First-principles data

Task: estimate the r2SCAN+rVV10 result for ZrS3 (001) [P2_1/m] on Y2O3 (110) [Ia-3].
Answer: ideal work of separation 0.47 J m-2, d_min (film–substrate) 3.00 Å and dipole-induced potential shift at the interface 0.07 eV

Task: estimate the HSE06, as a correction to r2SCAN+rVV10 result for rock-salt SrS(100) (Fm-3m).
Answer: surface IP_HSE06 5.19 eV and depth of the HSE06 conduction band edge below the vacuum level at the most stable surface 1.84 eV

Q: What does r2SCAN+rVV10 give for the Mössbauer hyperfine parameters of 119Sn in aluminum tin selenide Al4SnSe7 (Pc)?
A: The isomer shift (IS) at the Sn site relative to CaSnO3 or SnO2 is 3.50 mm/s, the quadrupole splitting ΔE_Q of Sn is 1.11 mm/s, the V_zz(Sn) is -12.9 ×10²¹ V/m² and the Sn quadrupolar asymmetry parameter η_Q is 0.49.

Task: estimate the r2SCAN with HSE06 band edges result for Al_Si in GeSiO4 (P3_121) (remark: further charges may be stable).
Answer: trap level E_t − E_v (0/-) 2.38 eV and trap depth E_c − E_t (0/-) 4.12 eV

Q: What does r2SCAN+rVV10 give for the Ba-Y-In-Bi compound Ba2YIn2Bi4 (C2/m)?
A: The DOS(E_F) (with SOC) is 0.34 per eV per atom.

Q: What does PBEsol+DMFT give for ZrV2WN2 (Pmma)?
A: The max. long-lived d moment (PM state) is 0.242 μB, the largest instantaneous d-electron local moment is 1.841 μB and the effective mass enhancement is 1.227.

Task: estimate the HSE result for the tungsten telluride WTe2 (P-6m2).
Answer: calculated bandgap in the monolayer limit 1.49 eV

Q: What does HSE give for the manganese niobium oxide MnNbO4 (P2/c)?
A: The largest absolute integrated magnetization in any Mn atomic sphere is 3.31 μB.

Q: What does r2SCAN+rVV10 give for the copper indium telluride Cu2InTe3 (Imm2)?
A: The Cu 3d partial density of states at the Fermi level per eV per Cu atom is 0.36, the In 5s partial density of states at the Fermi level per eV per In atom is 0.016, the In 5p partial density of states at the Fermi level per eV per In atom is 0.072, the Te 5s partial density of states at the Fermi level per eV per Te atom is 0.010 and the Te 5p partial density of states at the Fermi level per eV per Te atom is 0.53.

Task: estimate the r²SCAN result for the niobium nickel silicide Nb6Ni16Si7 (Fm-3m).
Answer: shear modulus 121 GPa, Young modulus 311 GPa, Poisson's ratio (μ) 0.28, density 8.07 g/cm³, B 237 GPa and universal elastic anisotropy index 0.00

Task: estimate the MACE-MPA-0 (machine-learned potential) result for the mercury zinc sulfide HgZn3S4 (Cm) (at 1 GPa).
Answer: lowest zone-center optical phonon frequency (negative if imaginary) 36.96 cm^-1

Q: What does r²SCAN give for MgPd3Au3 (P63/m)?
A: The small-sphere absorption in water over the 400–700 nm range is 22 μm²/μm³ and the small-sphere absorption in water over the 700–1350 nm range is 5.1 μm²/μm³.

Task: estimate the DFT-LDA result for VMnIrRh (Pmmm) (+4.5% biaxial strain in the (001) plane, other dimensions held) (remark: doubtful).
Answer: calculated band gap 0.00 eV

Task: estimate the r²SCAN result for the Hf-Cu-Be compound Hf3CuBe5 (P-62m).
Answer: incompressibility 134 GPa

Q: What does r²SCAN give for krauskopfite (BaSi2O4(OH)2·2H2O)?
A: The incompressibility is 46 GPa.

Q: What does r2SCAN+U give for the iron zirconium fluoride FeZr2F11 (Ibam)?
A: The mean Bader charge on iron atoms is 2.20 e, the mean Bader charge on zirconium atoms is 2.91 e and the mean Bader charge on fluorine atoms is -0.73 e.

Q: What does r²SCAN give for the Ca-Pd-Zn-In compound Ca2Pd5Zn2In (P4/mbm)?
A: The formation enthalpy is -0.69 eV/atom.

Task: estimate the r2SCAN+rVV10 result for amorphous Al58Si30Ba6Y6 oxide (remark: a learned potential made the glass).
Answer: density 3.153 g/cm³, Young modulus 98.836 GPa, cation coordination number (mean) 4.598, average nearest-neighbor bond length 1.902 Å and formation energy per atom -3.183 eV/atom

Q: What does r²SCAN give for Zr3NiIrPtAl3 (P-6)?
A: The worst-axis ρ_0λ is 149 ×10⁻¹⁶ Ω m².

Q: What does HSE give for C12H33F12N6NaO12Si2 (P-1)?
A: The calculated lowest direct bandgap is 6.24 eV and the calculated band-gap energy (incl. SOC) is 6.24 eV.

Task: estimate the r²SCAN result for amorphous W70B17Si13 (remark: a learned potential made the glass).
Answer: density 15.794 g/cm³ and formation energy per atom 0.142 eV/atom

Q: What does r2SCAN+U give for Ba2SrCu2HgO6 (P4/mmm)?
A: The V/N is 16.6 Å3/atom.

Task: estimate the r²SCAN result for the strontium zinc indium silicide Sr2Zn4InSi3 (P-4m2).
Answer: Sr 4d partial density of states at the Fermi level per eV per Sr atom 0.23, Zn 3d partial density of states at the Fermi level per eV per Zn atom 0.011, In 5s partial density of states at the Fermi level per eV per In atom 0.091, In 5p partial density of states at the Fermi level per eV per In atom 0.30 and Si 3p partial density of states at the Fermi level per eV per Si atom 0.28

Q: What does r2SCAN+rVV10 give for the Au-Sn-Bi compound Au3SnBi2 (Cmcm)?
A: The d_NN(Au–Au) is 2.78 Å, the shortest Au–Sn distance is 2.84 Å and the shortest Au–Bi distance is 2.97 Å.